PBEsol predicts that trigonal Mg2ZnO3 (P-3m1, trigonal) has a total (electronic + ionic) dielectric constant of 14.5.
PBEsol gives cubic rubidium fluosilicate (Rb2SiF6) (Fm-3m, cubic) a total (electronic + ionic) dielectric constant of 5.3.
r²SCAN+D3(BJ) predicts that FrKBr2 (R-3m) (on the lattice of FrKCl2) has a total (electronic + ionic) dielectric constant of 4.4.
r2SCAN predicts that hexagonal potassium calcium fluorocarbonate (KCa(CO3)F) (P-6m2, hexagonal) has a total (electronic + ionic) dielectric constant of 7.4.
r2SCAN predicts that hexagonal BaHOI (P6_3mc, hexagonal) (1.5 GPa) has a total (electronic + ionic) dielectric constant of 6.8.
PBEsol gives rhombohedral NaScSn2O6 (R3, rhombohedral) a total (electronic + ionic) dielectric constant of 12.3.
r2SCAN predicts that tetragonal RbK2ReO4 (I-4, tetragonal) (15 GPa) has a total (electronic + ionic) dielectric constant of 6.0.
r²SCAN+U and HSE06 predicts that tetragonal Cu2NiO4 (I4_1/a, tetragonal) has a total (electronic + ionic) dielectric constant of 12.4.